{"formula": "VMnCoIr", "sg": "Pmmm, No. 47", "xc": "r²SCAN", "mean Bader charge (V) [e]": 1.16, "mean Bader charge (Mn) [e]": 0.70, "mean Bader charge (Co) [e]": -0.33, "mean Bader charge (Ir) [e]": -1.52}
{"formula": "PtCu₇", "sg": "Fm3̄m, No. 225", "xc": "r²SCAN", "highest phonon frequency [cm-1]": 264, "mean phonon frequency [cm-1]": 163, "Debye temperature of the mean phonon frequency [K]": 313, "widest phonon gap [cm-1]": 0, "zero point energy [meV/atom]": 30.3, "isochoric specific heat at 298 K [J/(g K)]": 0.295}
{"formula": "MnRh₁₂Pt₃", "sg": "P4/mmm, No. 123", "xc": "r²SCAN", "states at the Fermi level [per eV per atom]": 1.32}
{"formula": "Cs2AuI", "sg": "Fm-3m", "xc": "WC", "remark": "doubtful: it includes the strain energy of another functional's geometry", "energy of formation [eV per atom]": -0.91}
{"formula": "Rb₄RhO₄", "sg": "I4/m, No. 87", "xc": "r²SCAN", "electron density of states mass [m_e]": 23, "effective density of conduction states at 300 K [per cm³]": 2.7e+21, "distance to the next conduction band of its spin [eV]": 0.00, "hole mass [m_e]": 46, "hole density of states mass [m_e]": 17, "effective density of valence states at 300 K [per cm³]": 1.7e+21}
{"formula": "MgGa₂Te₄", "sg": "I4̄, No. 82", "xc": "r2SCAN + spin-orbit coupling", "undoped conductivity over relaxation time (900 K) [×10¹⁸ per Ω m s]": 0.00061}
{"formula": "MgZnHgO₃", "sg": "P2/m, No. 10", "case": "uniaxial strain ∥ [001]: -2%", "xc": "r²SCAN", "remark": "doubtful: two programs disagree under PBEsol", "shortest distance from Hg to its first shell of neighbours [Å]": 1.983, "longest distance from Hg to its first shell of neighbours [Å]": 1.985}
{"formula": "(130)-oriented CdSbP surface", "sg": "C2, No. 5", "xc": "r2SCAN+rVV10", "remark": "may be polar", "surface energy [J/m²]": 0.63}
{"formula": "EuHfAs₂", "sg": "R3̄m, No. 166", "xc": "r²SCAN", "sizes of spin moments (with spin-orbit coupling, Eu) [μB]": 6.65}
{"formula": "V₃O₄", "sg": "I4₁32, No. 214", "case": "element: Li", "xc": "r²SCAN", "largest strain on filling it with Li [%]": 0.60, "capacity on filling it with Li [mAh/g]": 91}
{"formula": "GaSb₃(PO₄)₆", "sg": "R3, No. 146", "case": "T/K = 300", "xc": "r²SCAN", "lattice thermal conductivity (a) [W/(m K)]": 2.3, "lattice thermal conductivity (b) [W/(m K)]": 2.3, "lattice thermal conductivity (c) [W/(m K)]": 2.0}
{"formula": "Ta3Be2GaC", "sg": "Fd-3m", "xc": "r²SCAN", "volume [Å³ per atom]": 13.1}